HSEsol gives Hf2Zr3TiN6 [P-62m] a calculated band gap of 0.00 eV.
r2SCAN predicts that ordered Mg0.5Cd0.5S [Cm, no. 8] (remark: signs depend on the cell's orientation) has a r21 of -0.82 pm/V, a r51 of 0.73 pm/V, a r33 of 0.69 pm/V and a r13 of 0.60 pm/V.
rVV10 predicts that Ga2AlTe3 [C2/m, no. 12] (-2.4% uniaxial deformation along [010]) has a minimum optical phonon frequency ω_min at the Γ point (imaginary modes negative) of 39.23 cm-1.
r2SCAN+rVV10 shifted to the HSE06 gap predicts that KInGa2Br8 [P-3] has a direct-transition absorption onset at α = 1 × 10⁴ cm⁻¹ of 3.64 eV, a calculated absorption onset energy minus bandgap of 0.03 eV, a direct-transition absorption onset at α = 10 × 10⁴ cm⁻¹ of 4.02 eV, a direct optical absorption coefficient α at λ = 589 nm of 0.00 per μm and an ideal solar conversion efficiency of a 0.5 micron thick PV cell without phonon-assisted absorption of 0.7 %.
r2SCAN predicts that NbCo2Pd [P4/mmm] has a Drude plasma energy ħΩ_p of 3.51 eV, a r.m.s. Fermi speed of 4.55 ×10⁵ m/s, a ρ_0 × λ of 20.3 ×10⁻¹⁶ Ω m², a lowest plasma frequency ω_p of 3.33 eV, a plasma frequency along the direction where it is highest of 3.60 eV and an electrical resistivity times electron mean free path (ρ·λ) for transport along the best axis of 19.8 ×10⁻¹⁶ Ω m².
PBEsol predicts that K2Ga2As3 [P21/c] (+0.75% uniaxial strain along [100]) has a reciprocal of the direction-averaged inverse hole effective mass of 0.365 m0, an energy relative to the unstrained structure of 0.285 meV per atom and a σ_uniaxial (tensile > 0) of 0.476 GPa.
r2SCAN+rVV10 predicts that a Sb2Te3 (0001)/hexagonal MoS2 (0001) junction has a work of separation per unit area of 0.28 J/m^2, a smallest cross-interface atomic separation of 3.57 Å and an interface dipole Δ of -0.15 eV.
SOGGA gives MnRhCoGa [F-43m, no. 216] an E_f of -0.35 eV atom⁻¹.
r2SCAN gives CaYPdZn [Amm2] a partial DOS of Ca 3d states at E_F per eV and Ca atom of 0.50, a partial DOS of Y 4d states at E_F per eV and Y atom of 1.01, a partial DOS of Pd 4d states at E_F per eV and Pd atom of 0.092 and a partial DOS of Zn 3d states at E_F per eV and Zn atom of 0.008.
MS-PBEl predicts that Pt4Ni3Ga [I4/mmm, no. 139] has a mean density of states in a window of roughly ±0.2 eV centred on E_F of 0.732 states/eV per atom, a spin polarization ratio near the Fermi energy of -49.38 % and a maximum site-projected spin moment of 0.936 μ_B.
HSE06+SOC gives hole carriers in AgZnGaSe3 [Cm, no. 8] a (S²σ/τ)_max at T = 300 K of 13 ×10¹⁰ W/(m K² s), a (S²σ/τ)_max at T = 600 K of 24 ×10¹⁰ W/(m K² s) and a (S²σ/τ)_max at T = 900 K of 33 ×10¹⁰ W/(m K² s).
r2SCAN gives IrPt6Zn [C2/m, no. 12] a calculated band gap of 0.00 eV.
r2SCAN+SOC gives Ca2Zn2As3 [C2/m, no. 12] (remark: The undoped crystal's own electrons and holes change the coefficient by 10 μV/K or more up to 10¹⁸ per cm³ at 600 K and up to 10¹⁹ at 900 K, and the second set's often at heavier doping and lower temperature too. Those values hang on the gap, and on giving electrons and holes the same relaxation time. r2SCAN usually makes a gap too narrow. HSE06 gives these bands a gap of 0.80 eV) an intrinsic thermopower along the third most conductive direction at 300 K of -384 μV K⁻¹, an intrinsic thermopower along the third most conductive direction at 600 K of -182 μV K⁻¹ and an intrinsic thermopower along the third most conductive direction at 900 K of -94 μV K⁻¹.
r2SCAN+SOC gives AgGaI4 [I-4] a valence-band Δ_SO of 0.79 eV, an energy separation of the spin-split valence bands of 0.00 meV, a valence-band linear Rashba/Dresselhaus spin-splitting coefficient of 0.12 eV Å, a conduction-band spin splitting Δ_c of 3 meV and a conduction-band spin-splitting coefficient α of 0.12 eV Å.
r2SCAN with HSE06 band edges gives v(Si) in ZnSiAsP [Cc, no. 9] (remark: further charges may be stable) an unpaired electron number in the q = +2 state of 0.00, an unpaired electron number in the q = +1 state of 1, an unpaired electron number in the q = 0 state of 0.00, an unpaired electron number in the q = -3 state of 1 and an unpaired electron number in the q = -4 state of 0.00.
r2SCAN predicts that MgNi3As2 [C2/m, no. 12] has a Drude plasma energy ħΩ_p of 2.52 eV, a r.m.s. Fermi speed of 2.75 ×10⁵ m/s, a ρ_0 × λ of 23.4 ×10⁻¹⁶ Ω m², a lowest plasma frequency ω_p of 2.05 eV, a plasma frequency along the direction where it is highest of 3.06 eV and an electrical resistivity times electron mean free path (ρ·λ) for transport along the best axis of 17.1 ×10⁻¹⁶ Ω m².